First-principles data

At the DFT-r2SCAN level, InAlSiS4 in I222, No. 23 shows a conventional cell volume (Z = 2) of 360.9 Å³.
According to PET-OMat-S (machine-learned potential), rock-salt AgCl in Fm-3m, No. 225 has a conventional cell volume (8 atoms) of 175.9 Å³ and a volume per atom of 21.99 Å³.
At the DFT-r2SCAN level, HfSnO4 in Pmma, No. 51 shows a conventional cell volume of 592.3 Å³, a number of atoms in the cell of 48 and a volume per atom of 12.34 Å³.
According to DFT-PBEsol, HfTiC2 in P4/mmm, No. 123 has a conventional cell volume of 44.64 Å³ and a number of formula units Z of 1.
According to PBE+U, MgZnCr3O8 in P63mc, No. 186 has a conventional cell volume of 283.7 Å³ and a number of atoms in the cell of 26.
According to r2SCAN+D3(BJ)-ATM, W2MoGe6 in C222, No. 21 has a conventional cell volume (Z = 2) of 268.4 Å³.
At the DFT-r2SCAN level, Ge3MoN4 in P63, No. 173 shows a conventional cell volume (16 atoms) of 305.0 Å³.
According to r2SCAN+rVV10, Ta2RuCoNi4 in Cmmm, No. 65 has a conventional cell volume of 196.2 Å³ and a number of atoms in the cell of 16.
According to PET-OMat-S (machine-learned potential), Al3As2Sb in Imm2, No. 44 has a conventional cell volume (Z = 2) of 307.4 Å³ and a volume per atom of 25.61 Å³.
At the r2SCAN+rVV10 level, PbTiSnO6 in Pca21, No. 29 shows a conventional cell volume of 422.3 Å³, a number of formula units Z of 4 and a volume per atom of 11.73 Å³.
At the r2SCAN+U level, Ru2VO4F2 in Cmmm shows a conventional cell volume of 392.8 Å³ and a number of formula units Z of 4.
According to DFT-HSE06, Ag4RhNi in I422, No. 97 has a conventional cell volume of 204.0 Å³ and a number of atoms in the cell of 12.
According to DFT-r2SCAN, CsAu3S2 in P-3m1, No. 164 has a conventional cell volume (6 atoms) of 180.2 Å³.
At the DFT-PBEsol level, Y2BiO2 in I4/mmm, No. 139 shows a conventional cell volume (Z = 2) of 196.5 Å³.
At the optB88-vdW level, Cs3ClBr2 in Immm, No. 71 shows a conventional cell volume of 549.7 Å³ and a number of formula units Z of 2.
According to DFT (LDA), TaRh3 in P63/mmc has a conventional cell volume (8 atoms) of 111.9 Å³.